Computed values

Within r2SCAN+U, FeCsBP3O11 (space group Pnma) is found to have a hole effective mass along [010] of 2.7 m_e, a hole effective mass along the a axis of 7.9 m_e and a hole effective mass along [001] of 9.7 m_e.
Zn2Si2P3As (space group C2) was studied in HSE06, where its a equals 11.88 angstrom, its lattice parameter b equals 5.448 angstrom, its cell parameter along the c axis equals 5.470 angstrom, its crystallographic density D_x equals 3.739 g/cm^3, its mean nearest-neighbor separation equals 2.297 angstrom and its angle β between the conventional lattice vectors a and c equals 117.1 degrees.
Within r2SCAN+rVV10, Y6Te2Se (space group C2/m) is found to have a PDOS(E_F) of yttrium 4d orbitals per eV per atom of Y of 0.71, a PDOS(E_F) of tellurium 5s orbitals per eV per atom of Te of 0.010, a PDOS(E_F) of tellurium 5p orbitals per eV per atom of Te of 0.062 and a PDOS(E_F) of selenium 4p orbitals per eV per atom of Se of 0.053.
Ca2LaBi5 (space group I4/mmm) was studied in r2SCAN+rVV10, where its n(La 5d) per atom summed over filled states equals 2.1, its n(La 4f) per atom summed over filled states equals 0.2, its lanthanum 4f band centre (filled states only, Fermi level at zero) equals -1.13 eV, its n(Bi 6s) per atom summed over filled states equals 1.8, its bismuth 6s band centre (filled states only, Fermi level at zero) equals -10.71 eV and its n(Bi 6p) per atom summed over filled states equals 3.6.
Within r2SCAN, V5Ru (space group Cmmm) is found to have a local magnetic moment on Ru of 0.04 Bohr magnetons.
Within PBEsol, Ca3NSb (space group P63/mmc) (remark: without LO-TO splitting) is found to have a maximum zone-center phonon frequency (no LO-TO splitting) of 601 cm⁻¹.
MoLa3O7 (space group P212121) was studied in r2SCAN+U, where its calculated VBM–CBM gap equals 1.7 eV.
Within r2SCAN+rVV10, C21H12ClN3O (space group P-1) is found to have a m_e* of 24.00 m_e.
AgCsC2 (space group P42/mmc) was studied in r2SCAN+D3(BJ), where its mean clamped-ion dielectric constant equals 3.193, its polarization-averaged long-wavelength refractive index equals 1.787 and its refractive index difference n_e − n_o equals -0.191.
In2NaAgTe4 (space group I-42m) was studied in PET-OMat-S (machine-learned potential), where its cell volume per atom equals 37 Å³/atom.
Within r2SCAN+rVV10, PuHCl6 (space group C2/c) is found to have a cell volume per atom of 28 Å³/atom.
AlCaAtO6 (space group P-31c) was studied in HSE06, where its calculated direct gap E_g^dir equals 3.13 eV, its calculated band gap with SOC equals 3.07 eV and its calculated minimum direct band gap with spin-orbit coupling equals 3.17 eV.
Pd2Cu7Sn3 (space group P3m1) was studied in r2SCAN (remark: doubtful: it includes the strain energy of another functional's geometry), where its formation energy equals -0.1 eV per atom.
Within r2SCAN, Zn4RuHf5 (space group P4/mmm) is found to have an ε″ (interband, 3 eV) of 14 and an ε″ (interband, 5 eV) of 9.5.
Na3Al3W2O12 (space group Ia-3d) was studied in r2SCAN, where its pressure dependence of the mean index of refraction d⟨n⟩/dP equals 1.45 10⁻³ per GPa, its highest photoelastic stress coefficient equals 3.87 per TPa, its highest AO figure of merit for longitudinal acoustic waves equals 0.42 10⁻¹⁵ s³/kg and its maximum Brillouin figure of merit n⁷p²/(ρv) equals 33.0 10⁻⁹ m² s/kg.
C4H2KN3O (space group P21/c) was studied in r2SCAN+rVV10 (remark: without LO-TO splitting), where its maximum zone-center phonon frequency (no LO-TO splitting) equals 3625 cm⁻¹.
Within r2SCAN, Mo2VZrN4 (space group P2/m) (P2/m chemical order, 22% hetero-pairs) is found to have a DOS within ~0.4 eV of E_F of 0.398 states/eV per atom and an energy difference ΔE with respect to the P2/m arrangement having 44% dissimilar-atom pairs of 13.06 meV per atom.
Within r2SCAN, SnAl4Au3Ba2 (space group P-4m2) is found to have a lightness (L*) of 79, a colour parameter a* of 1, a CIELAB yellow-blue coordinate b* of 6 and a C* value in CIELAB color space of 6.
Within r2SCAN+rVV10, Ag2AsPSe4 (space group P1) is found to have a shear modulus of elasticity of 9.0 GPa, an elastic modulus of 23.8 GPa, a Poisson ratio of 0.32, a crystallographic density D_x of 5.17 g/cm^3, a K of 19.3 GPa and a universal elastic anisotropy (A_U) of 5.7.
Within r2SCAN+rVV10, MnSb2Se4 (space group R-3m) is found to have an energy cost of exfoliation per unit area (ΔE_exf) of 19.15 meV/Å^2.
Within r2SCAN, RhYLa (space group P21/c) is found to have a cell volume per atom of 30 Å³/atom.
Fe4PrP12 (space group Im-3) was studied in r2SCAN+D4, where its elastic constant C33 equals 356 GPa, its elastic constant C44 equals 127 GPa and its elastic constant C66 equals 127 GPa.
Within r2SCAN+rVV10, Pt3MnO6 (space group Cmmm) (remark: not the ground state) is found to have a largest on-site spin moment of 4.385 Bohr magnetons.
Mg2CdBN3 (space group P63/mmc) was studied in AM05, where its formation energy equals -0.6 eV per atom.